Within DFT-r2SCAN, Ta2N [No. 194] is found to have a volume of the conventional unit cell (6 atoms) of 80.40 Å³.
Mg2BaP2 [No. 164] was studied in LAK, where its volume of the conventional unit cell (Z = 1) equals 126.8 Å³.
Within DFT-PBEsol, Ta2Tl4S11 [No. 2] is found to have a volume of the conventional unit cell (34 atoms) of 852.0 Å³ and a volume per atom of 25.06 Å³.
CoLa3Sb [No. 221] was studied in r2SCAN-L, where its volume of the conventional unit cell (5 atoms) equals 148.1 Å³ and its volume per atom equals 29.61 Å³.
Within MACE-MPA-0 (machine-learned potential), Ti2ZrPb3O9 [No. 35] is found to have a volume of the conventional unit cell (30 atoms) of 444.3 Å³.
TiRuCN [P-3m1] was studied in DFT-r2SCAN, where its volume of the conventional unit cell equals 80.77 Å³, its number of formula units Z equals 2 and its volume per atom equals 10.10 Å³.
GaInN2 [No. 115] was studied in DFT-PBE, where its volume of the conventional unit cell equals 55.32 Å³, its number of formula units Z equals 1 and its volume per atom equals 13.83 Å³.
Within DFT-r2SCAN, Ir2Si [Pnma] is found to have a volume of the conventional unit cell (Z = 4) of 161.4 Å³.